Calculated properties

At the MACE-MPA-0 (machine-learned potential) level, Al1 Fe1 Ni1 Ru1 in F-43m shows a volume of the unit cell of 205.2 Å³, a number of atoms in the cell of 16 and a volume per atom of 12.82 Å³. At the TM level, cubic LaFeO3 (remark: doubtful) shows a unit-cell volume of 56.48 Å³, a number of atoms in the cell of 5 and a volume per atom of 11.30 Å³. At the MACE-MPA-0 (machine-learned potential) level, Cr2 N5 Ti1 Zr2 in R3m shows a conventional cell volume (hexagonal axes) of 303.2 Å³ and a number of atoms in the cell of 30. According to r²SCAN, Ca4 Ga1 Sn3 in Pmm2 has a unit cell volume (Z = 1) of 235.0 Å³.